Calculated properties

crystal & symmetry & system & method & remark & result & expt. \\
\hline
Y6Ga2O & P21/c & - & r2SCAN & - & calculated density 5.10 g/cm³; energy relative to competing phases 50 meV/atom; cohesive energy (E_coh) 4.72 eV per atom; DOS at the Fermi level 0.41 per eV per atom & - \\
CsRbGa2Cl8 & R-3 & - & r2SCAN+rVV10 & - & calculated minimum vertical gap between the valence and conduction bands 5.31 eV & - \\
tetragonal AgCu3Sr2Ge4 & P-4m2, tetragonal & - & r2SCAN & - & color coordinate L* 82; a* coordinate in CIELAB color space -3; CIELAB b* (+ yellow, − blue) 33; CIELAB chroma C* 33 & - \\
monoclinic B4C (tetraboron carbide) & Cm, monoclinic & - & PBEsol & - & static relative permittivity 8.4 & B4C (rhombohedral, R-3m): static permittivity = 10 \\
orthorhombic IrYSi2 & Cmcm, orthorhombic & - & r2SCAN & - & NN Ir–Si separation 2.33 Å; NN Y–Si separation 3.14 Å & - \\
orthorhombic Zn4PtPdLa2 & Amm2, orthorhombic & - & r2SCAN & - & La 5d PDOS per atom integrated over occupied states 2.7; mean energy of the filled lanthanum 5d states measured from the Fermi level -2.55 eV; La 4f PDOS per atom integrated over occupied states 0.2; mean energy of the filled lanthanum 4f states measured from the Fermi level -1.86 eV; Pd 4d PDOS per atom integrated over occupied states 9.4; mean energy of the filled palladium 4d states measured from the Fermi level -3.45 eV & - \\
tetragonal LaYAs2O8 (001) & I-4, tetragonal & terminated by 2 O, with YAs beneath, from the bulk band edges & HSE06 & - & E_vac − E_VBM 8.73 eV & - \\
tetragonal ZnCo2Hf2 (101) & P4/mbm, tetragonal & - & r2SCAN & - & surface formation energy 2.08 J/m² & - \\
M'-dysprosium orthotantalate & - & - & r2SCAN0 & 4f levels left out & calculated minimum vertical gap between the valence and conduction bands 7.31 eV & - \\
monoclinic Au2Rb6H3Br & C2/m, monoclinic & - & r2SCAN+rVV10 & - & E above hull 30 meV/atom; cohesive energy (E_coh) 2.28 eV per atom; calculated density 4.35 g/cm³; formation energy E_f calculated with spin–orbit coupling (SOC) -0.512 eV per atom & - \\
orthorhombic AlZrHf6 & Amm2, orthorhombic & - & r2SCAN & - & V_zz at the Zr nucleus -1.60 ×10²¹ V/m²; EFG asymmetry parameter η at the Zr site 0.23; abs(C_Q) for Zr 6.81 MHz; highest zero-field quadrupole resonance frequency of the Zr nuclei 2.02 MHz; V_zz at the Al nucleus -0.75 ×10²¹ V/m²; EFG asymmetry parameter η at the Al site 0.17 & - \\
cubic Au3Y3Sb4 & I-43d, cubic & Sb vacancy (V_Sb) & r2SCAN with HSE06 band edges & further charges may be stable & no. of unpaired e⁻ (charge +1) 0.00; no. of unpaired e⁻ (charge 0) 1; no. of unpaired e⁻ (charge -2) 1 & - \\